* Na2Cd2OTe2 (I4/mmm): r2SCAN unit cell volume (14 atoms) 328.7 Å³
* K2CuAs (Cmcm): PBE unit cell volume (16 atoms) 460.2 Å³, volume per atom 28.76 Å³
* Cu2CdGeS2Se2 (Fmm2): PBEsol unit cell volume 669.4 Å³, number of formula units Z 4
* Be2Sn2As3P (C2): r2SCAN+rVV10 unit cell volume 343.0 Å³, number of formula units Z 2
* TiCo3 (Fm-3m): PBEsol unit cell volume (16 atoms) 181.7 Å³
* Ca2Au4SnGe3 (P-4m2): r2SCAN unit cell volume 214.0 Å³, number of atoms in the cell 10
* ordered Ba0.8Ca0.2Cl2 (R-3m): r2SCAN+rVV10 unit cell volume (hexagonal axes) 1383 Å³, number of atoms in the cell 45
* Hf3Te2 (I4/mmm): rev-vdW-DF2 unit cell volume 250.9 Å³, number of atoms in the cell 10, volume per atom 25.09 Å³
* WPtNi (I4mm): optB86b-vdW unit cell volume 83.29 Å³, number of formula units Z 2, volume per atom 13.88 Å³
* Zn16NbW7O32 (C2): r2SCAN+U unit cell volume (112 atoms) 1491 Å³, volume per atom 13.31 Å³
* CeZrSbO6 (P312): PBEsol unit cell volume 126.1 Å³, number of formula units Z 1, volume per atom 14.01 Å³
* SrRuNi (Imma): r2SCAN unit cell volume (Z = 4) 215.0 Å³, volume per atom 17.92 Å³
* AlB3As4 (R3m): PET-MAD-S 1.6 (machine-learned potential) unit cell volume (hexagonal axes, Z = 3) 379.2 Å³
* In3AlP4 (P3m1): PET-OMAD-S (machine-learned potential) unit cell volume 192.8 Å³, number of formula units Z 1
* CdO (I4/mcm): LDA unit cell volume (16 atoms) 268.1 Å³, volume per atom 16.76 Å³
* In3Ga4AlS8 (P3m1): PBE+D3(BJ) unit cell volume (16 atoms) 369.5 Å³